{"formula": "orthorhombic InTlLa3", "sg": "No. 44", "xc": "r²SCAN", "volume of the unit cell [Å³]": 327.2, "number of atoms in the cell": 10}
{"formula": "orthorhombic V2K2Br5Cl", "sg": "No. 38", "xc": "PET-OMat-S (machine-learned potential)", "remark": "not the ground state", "conventional cell volume [Å³]": 611.0, "number of formula units Z": 2}
{"formula": "alpha-GeTe", "xc": "r2SCAN+rVV10", "cell volume V (hexagonal axes) [Å³]": 163.3, "number of atoms in the cell": 6}
{"formula": "orthorhombic C3Si5", "sg": "No. 35", "xc": "PET-OMat-S (machine-learned potential)", "unit cell volume [Å³]": 200.8, "number of formula units Z": 2, "volume per atom [Å³]": 12.55}
{"formula": "monoclinic Sn2LiP3O10", "sg": "No. 14", "xc": "HSE", "cell volume (Z = 4) [Å³]": 1029}
{"formula": "Ru4GeSi", "sg": "Pmn21", "xc": "GGA-PBEsol", "unit cell volume (12 atoms) [Å³]": 158.7, "volume per atom [Å³]": 13.22}
{"formula": "triclinic CrZn2As2O9", "sg": "No. 1", "xc": "PBE+U", "cell volume (Z = 2) [Å³]": 412.4, "volume per atom [Å³]": 14.73}
{"formula": "rhombohedral CdPbSeTe", "sg": "No. 160", "xc": "GGA-PBE", "volume of the unit cell (hexagonal axes) [Å³]": 350.6, "number of atoms in the cell": 12, "volume per atom [Å³]": 29.22}
{"formula": "hexagonal Ti2Ta3N5", "sg": "No. 187", "xc": "r²SCAN", "remark": "doubtful", "cell volume [Å³]": 104.1, "number of formula units Z": 1}
{"formula": "hexagonal Rh12Er2Ge7", "sg": "No. 174", "xc": "r²SCAN", "conventional cell volume (Z = 1) [Å³]": 324.9, "volume per atom [Å³]": 15.47}
{"formula": "B2In3N4P", "sg": "I-4m2", "xc": "GGA-PBEsol", "volume of the unit cell [Å³]": 249.2, "number of formula units Z": 2}
{"formula": "Pt2Cu3Al3", "sg": "P-6m2", "xc": "EAM (force field)", "unit cell volume [Å³]": 115.4, "number of atoms in the cell": 8, "volume per atom [Å³]": 14.42}
{"formula": "Ge4Te5", "sg": "P-3m1", "xc": "r2SCAN+rVV10", "volume of the unit cell (Z = 1) [Å³]": 245.1, "volume per atom [Å³]": 27.23}
{"formula": "monoclinic SrH2PbO2Cl2", "sg": "No. 8", "xc": "HSE", "unit cell volume (Z = 2) [Å³]": 292.4, "volume per atom [Å³]": 18.27}
{"formula": "CaCl2", "sg": "Fm-3m", "xc": "r2SCAN+rVV10", "unit cell volume [Å³]": 295.9, "number of atoms in the cell": 12, "volume per atom [Å³]": 24.65}
{"formula": "monoclinic SnAuAgPd3", "sg": "No. 6", "xc": "MACE-MPA-0 (machine-learned potential)", "cell volume V (6 atoms) [Å³]": 102.2}
{"formula": "monoclinic RhCd2F8", "sg": "No. 12", "xc": "r²SCAN", "volume of the unit cell (22 atoms) [Å³]": 286.9}
{"formula": "trigonal MgHfCs2Br6", "sg": "No. 164", "xc": "PET-OMat-S (machine-learned potential)", "unit cell volume [Å³]": 351.2, "number of atoms in the cell": 10}
{"formula": "tetragonal Al5Ir4Ti", "sg": "No. 123", "xc": "HSEsol", "unit cell volume (Z = 1) [Å³]": 136.4, "volume per atom [Å³]": 13.64}
{"formula": "orpiment (As2S3)", "xc": "DFT-LDA", "remark": "doubtful: it relaxed to a cell whose proportions differ from the given one's by over 8%", "volume of the unit cell [Å³]": 410.1, "number of atoms in the cell": 20}
{"formula": "Ga2S3", "sg": "R-3m", "xc": "PET-OMAD-S+D3(BJ) (machine-learned potential)", "cell volume (hexagonal axes) [Å³]": 264.1, "number of formula units Z": 3, "volume per atom [Å³]": 17.60}
{"formula": "monoclinic Zn5CdSTe2Se3", "sg": "No. 8", "xc": "r²SCAN", "unit-cell volume (24 atoms) [Å³]": 599.8, "volume per atom [Å³]": 24.99}
{"formula": "BaPdP", "sg": "P-6m2", "xc": "GGA-PBEsol", "unit cell volume (Z = 1) [Å³]": 70.58}
{"formula": "triclinic Ge2S3Se", "sg": "No. 1", "xc": "r2SCAN+D3(BJ)", "unit-cell volume [Å³]": 145.9, "number of formula units Z": 1}
{"formula": "M'-YTaO4", "sg": "P2/c", "xc": "GGA-PBE", "unit cell volume (12 atoms) [Å³]": 151.1}
{"formula": "Co2FeAl", "sg": "Fm-3m", "xc": "GGA-PBEsol", "unit cell volume (Z = 4) [Å³]": 179.6}
{"formula": "monoclinic La2O6S", "sg": "No. 15", "xc": "r2SCAN+D4", "unit-cell volume [Å³]": 491.0, "number of atoms in the cell": 36}
{"formula": "monoclinic Mo2Nb4Zr2Si3Ge", "sg": "No. 5", "xc": "PET-OMAD-S (machine-learned potential)", "unit cell volume [Å³]": 393.1, "number of formula units Z": 2}
{"formula": "Li2Ba3(O2)4", "sg": "P-1", "xc": "HSE", "unit cell volume [Å³]": 190.1, "number of atoms in the cell": 13}
{"formula": "tetragonal Fe2Sc4O", "sg": "No. 139", "xc": "MACE-MPA-0 (machine-learned potential)", "cell volume [Å³]": 250.5, "number of formula units Z": 2}
{"formula": "monoclinic TlNaSeS2", "sg": "No. 9", "xc": "r²SCAN", "unit cell volume (20 atoms) [Å³]": 548.8}
{"formula": "LuCuSrSe3", "sg": "Cmcm", "xc": "HISS", "volume of the unit cell (Z = 4) [Å³]": 573.5, "volume per atom [Å³]": 23.90}